First-principles data

| formula | symmetry | theory | exfoliation energy normalised by in-plane area [meV Å⁻²] | E_exf [meV atom⁻¹] | single-layer ionization energy (IE) [eV] | χ (monolayer) [eV] |
|---|---|---|---|---|---|---|
| sodium rhodium bromide NaRhBr4 | C2/m | r2SCAN+rVV10 | 16.2 | 72 | 6.33 | 5.34 |